Q: What does r2SCAN shifted to the HSE06 gap give for Nd₂GeB₂O₈ (Pbcn)?
A: The refractive index at 589 nm (along a) is 1.89, the refractive index at 589 nm (along b) is 1.84 and the refractive index at 589 nm (along c) is 1.84.

Task: estimate the r2SCAN shifted to the HSE06 gap result for Cs₃HgCd₂F₉ (P3̄m1).
Answer: refractive index at 589 nm (across c) 1.62 and refractive index at 589 nm (along c) 1.61

Task: estimate the r2SCAN+rVV10 shifted to the HSE06 gap result for RbHgAsCl₆ (P312).
Answer: refractive index at 589 nm (across c) 2.00 and refractive index at 589 nm (along c) 1.97

Task: estimate the r2SCAN+rVV10 shifted to the HSE06 gap result for C₄H₅BrN₂S (Pca2₁).
Answer: refractive index at 589 nm (along a) 2.16, refractive index at 589 nm (along b) 1.84 and refractive index at 589 nm (along c) 1.98